First-principles data

Within r²SCAN+rVV10, orthorhombic PtRb$_2$BrCl$_3$ [Amm2, #38] is found to have a stiffness matrix element C$_{11}$ of 24.9 GPa, a stiffness matrix element C$_{12}$ of 10.9 GPa, a stiffness matrix element C$_{13}$ of 10.6 GPa, a stiffness matrix element C$_{22}$ of 26.7 GPa, a stiffness matrix element C$_{23}$ of 9.8 GPa and a stiffness matrix element C$_{33}$ of 22.0 GPa.
Within DFT-PBEsol, tetragonal Ru$_2$LaNaO$_6$ [P4/mmm, #123] (remark: doubtful) is found to have a mean atomic volume of 11.7 Å³/atom.
tetragonal PdS (uniaxially strained by +1.2% along [100]) was studied in DFT-r2SCAN, where its strain energy equals 0.827 meV atom⁻¹ and its uniaxial stress σ (positive in tension) equals 1.315 GPa.
Within RPA, orthorhombic Al$_2$NiY [Cmcm, #63] (based on the r2SCAN crystal structure) is found to have a ΔH$_f$ of -0.67 eV atom⁻¹.